crystal	symmetry	method	result
BaZnSnF₆ (barium zinc tin fluoride)	P3	r2SCAN meta-GGA	Bader partial charge averaged over Ba sites 1.75 e; Bader partial charge averaged over Zn sites 1.49 e; Bader partial charge averaged over Sn sites 1.61 e; Bader partial charge averaged over F sites -0.81 e
C₁₀H₅F₄MnO₂	P1̄	r2SCAN+rVV10	Bader partial charge averaged over Mn sites 1.06 e; Bader partial charge averaged over H sites 0.12 e; Bader partial charge averaged over C sites 0.35 e; Bader partial charge averaged over O sites -1.20 e; Bader partial charge averaged over F sites -0.68 e
NaPdGaO₄ (sodium palladium gallium oxide)	Imma	r2SCAN meta-GGA	Bader partial charge averaged over Na sites 0.87 e; Bader partial charge averaged over Pd sites 1.46 e; Bader partial charge averaged over Ga sites 1.96 e; Bader partial charge averaged over O sites -1.07 e
Sc4Ir2ZnGa	R-3m	r2SCAN meta-GGA	Bader partial charge averaged over Sc sites 1.56 e; Bader partial charge averaged over Ir sites -2.36 e; Bader partial charge averaged over Zn sites -0.67 e; Bader partial charge averaged over Ga sites -0.87 e
intermetallic HfTi₂Zn₉	R3̄m	r2SCAN meta-GGA	Bader partial charge averaged over Hf sites 1.41 e; Bader partial charge averaged over Ti sites 1.16 e; Bader partial charge averaged over Zn sites -0.41 e
Y₂MnNi₃As₄ (yttrium manganese nickel arsenide)	P4̄m2	r2SCAN meta-GGA	Bader partial charge averaged over Y sites 1.76 e; Bader partial charge averaged over Mn sites 0.61 e; Bader partial charge averaged over Ni sites -0.25 e; Bader partial charge averaged over As sites -0.85 e
NbV₂Si₆ (niobium vanadium silicide)	C222	r2SCAN meta-GGA	Bader partial charge averaged over Nb sites 0.84 e; Bader partial charge averaged over V sites 0.91 e; Bader partial charge averaged over Si sites -0.44 e
Rb₂Fe₂Br₇ (rubidium iron bromide)	P1	r2SCAN+U+rVV10	Bader partial charge averaged over Rb sites 0.86 e; Bader partial charge averaged over Fe sites 1.30 e; Bader partial charge averaged over Br sites -0.62 e
TlPaI₆ (thallium protactinium iodide)	C2/m	r2SCAN+rVV10	Bader partial charge averaged over Tl sites 0.63 e; Bader partial charge averaged over Pa sites 2.13 e; Bader partial charge averaged over I sites -0.46 e
intermetallic YZr₂Ga₆	P6/mmm	r2SCAN meta-GGA	Bader partial charge averaged over Y sites 1.57 e; Bader partial charge averaged over Zr sites 1.44 e; Bader partial charge averaged over Ga sites -0.74 e
Ba₂Pt₆GeB	R3̄m	r2SCAN meta-GGA	Bader partial charge averaged over Ba sites 1.33 e; Bader partial charge averaged over Pt sites -0.54 e; Bader partial charge averaged over Ge sites 0.41 e; Bader partial charge averaged over B sites 0.20 e
C₉H₁₂Cu₂N₈O₃	P1̄	r2SCAN+rVV10	Bader partial charge averaged over Cu sites 1.21 e; Bader partial charge averaged over C sites 1.10 e; Bader partial charge averaged over O sites -1.20 e; Bader partial charge averaged over N sites -1.36 e; Bader partial charge averaged over H sites 0.18 e
IrTe₂ (iridium telluride)	C2/m	r2SCAN meta-GGA	Bader partial charge averaged over Ir sites -0.40 e; Bader partial charge averaged over Te sites 0.20 e
Ca₅Y₃S₈ (calcium yttrium sulfide)	R3̄m	r2SCAN meta-GGA	Bader partial charge averaged over Ca sites 1.45 e; Bader partial charge averaged over Y sites 1.84 e; Bader partial charge averaged over S sites -1.60 e
InSnSbSe	R3m	r2SCAN+rVV10	Bader partial charge averaged over In sites 0.66 e; Bader partial charge averaged over Sn sites 0.68 e; Bader partial charge averaged over Sb sites -0.48 e; Bader partial charge averaged over Se sites -0.86 e
Cr4GaAl	Cmmm	r2SCAN meta-GGA	Bader partial charge averaged over Cr sites 0.02 e; Bader partial charge averaged over Ga sites -0.60 e; Bader partial charge averaged over Al sites 0.50 e